When Pd2In in Pnma is calculated with r2SCAN, the Pd 4d partial density of states at the Fermi level per eV per Pd atom is 0.29, the In 5s partial density of states at the Fermi level per eV per In atom is 0.093 and the In 5p partial density of states at the Fermi level per eV per In atom is 0.40.